Computed values

- Cs2DyLuS4 (space group P-3m1): r2SCAN+rVV10 shifted to the HSE06 gap (remark: 4f levels left out) photon energy hν at the 1 per micron onset of direct absorption 3.77 eV, theoretical onset–gap separation (E_onset − E_gap) 0.74 eV, photon energy hν at the 10 per micron onset of direct absorption 3.91 eV, direct absorption coefficient at 589 nm 0.00 per μm, ideal solar cell efficiency η (thickness L = 0.5 μm, direct absorption) 0.3 %
- Mg(OH)F (space group Pnma): r2SCAN shifted to the HSE06 gap photon energy hν at the 1 per micron onset of direct absorption 6.95 eV, theoretical onset–gap separation (E_onset − E_gap) 0.06 eV, photon energy hν at the 10 per micron onset of direct absorption 8.62 eV, direct absorption coefficient at 589 nm 0.00 per μm, ideal solar cell efficiency η (thickness L = 0.5 μm, direct absorption) 0.0 %
- HoFeO3 perovskite: r2SCAN+U shifted to the HSE06 gap (remark: 4f levels left out) photon energy hν at the 1 per micron onset of direct absorption 3.73 eV, theoretical onset–gap separation (E_onset − E_gap) 0.08 eV, photon energy hν at the 10 per micron onset of direct absorption 3.94 eV, direct absorption coefficient at 589 nm 0.00 per μm, ideal solar cell efficiency η (thickness L = 0.5 μm, direct absorption) 0.5 %
- RbTaOBr4 (space group C2): r2SCAN+rVV10 shifted to the HSE06 gap photon energy hν at the 1 per micron onset of direct absorption 3.39 eV, theoretical onset–gap separation (E_onset − E_gap) 0.10 eV, photon energy hν at the 10 per micron onset of direct absorption 3.55 eV, direct absorption coefficient at 589 nm 0.00 per μm, ideal solar cell efficiency η (thickness L = 0.5 μm, direct absorption) 1.8 %
- TlSn2MoF8 (space group P-1): r2SCAN+U shifted to the HSE06 gap photon energy hν at the 1 per micron onset of direct absorption 3.11 eV, theoretical onset–gap separation (E_onset − E_gap) 0.42 eV, photon energy hν at the 10 per micron onset of direct absorption 3.77 eV, direct absorption coefficient at 589 nm 0.00 per μm, ideal solar cell efficiency η (thickness L = 0.5 μm, direct absorption) 3.0 %
- PbUCl6 (space group P-31c): r2SCAN+U shifted to the HSE06 gap photon energy hν at the 1 per micron onset of direct absorption 3.15 eV, theoretical onset–gap separation (E_onset − E_gap) 0.10 eV, photon energy hν at the 10 per micron onset of direct absorption 5.16 eV, direct absorption coefficient at 589 nm 0.00 per μm, ideal solar cell efficiency η (thickness L = 0.5 μm, direct absorption) 1.5 %
- RbPb3Br7 (space group C2/m): r2SCAN shifted to the HSE06 gap+SOC photon energy hν at the 1 per micron onset of direct absorption 2.88 eV, theoretical onset–gap separation (E_onset − E_gap) 0.05 eV, photon energy hν at the 10 per micron onset of direct absorption 3.05 eV, direct absorption coefficient at 589 nm 0.00 per μm, ideal solar cell efficiency η (thickness L = 0.5 μm, direct absorption) 5.8 %
- Rb6I3Br2Cl (space group C2/m): r2SCAN shifted to the HSE06 gap+SOC photon energy hν at the 1 per micron onset of direct absorption 4.72 eV, theoretical onset–gap separation (E_onset − E_gap) 0.15 eV, photon energy hν at the 10 per micron onset of direct absorption 5.85 eV, direct absorption coefficient at 589 nm 0.00 per μm, ideal solar cell efficiency η (thickness L = 0.5 μm, direct absorption) 0.0 %
- Rb2Zn3PuF12 (space group R-3m): r2SCAN shifted to the HSE06 gap photon energy hν at the 1 per micron onset of direct absorption 3.95 eV, theoretical onset–gap separation (E_onset − E_gap) 0.59 eV, photon energy hν at the 10 per micron onset of direct absorption 6.39 eV, direct absorption coefficient at 589 nm 0.00 per μm, ideal solar cell efficiency η (thickness L = 0.5 μm, direct absorption) 0.2 %
- K3Mn2Cl2F5 (space group I4/mmm): r2SCAN+U shifted to the HSE06 gap photon energy hν at the 1 per micron onset of direct absorption 6.33 eV, theoretical onset–gap separation (E_onset − E_gap) 0.89 eV, photon energy hν at the 10 per micron onset of direct absorption 7.38 eV, direct absorption coefficient at 589 nm 0.00 per μm, ideal solar cell efficiency η (thickness L = 0.5 μm, direct absorption) 0.0 %
- K3CuO2 (space group P41212): r2SCAN shifted to the HSE06 gap photon energy hν at the 1 per micron onset of direct absorption 3.86 eV, theoretical onset–gap separation (E_onset − E_gap) 0.60 eV, photon energy hν at the 10 per micron onset of direct absorption 4.44 eV, direct absorption coefficient at 589 nm 0.00 per μm, ideal solar cell efficiency η (thickness L = 0.5 μm, direct absorption) 0.6 %
- Cs3PrAc2O6 (space group C2/m): r2SCAN shifted to the HSE06 gap (remark: 4f levels left out) photon energy hν at the 1 per micron onset of direct absorption 4.04 eV, theoretical onset–gap separation (E_onset − E_gap) 0.19 eV, photon energy hν at the 10 per micron onset of direct absorption 5.33 eV, direct absorption coefficient at 589 nm 0.00 per μm, ideal solar cell efficiency η (thickness L = 0.5 μm, direct absorption) 0.0 %